* F-43m GaSb(110) on F-43m BeSe(110): r2SCAN+rVV10 ideal work of separation 0.168 J/m², shortest interatomic distance across the interface 3.64 Å, interface dipole (ID) 0.0511 eV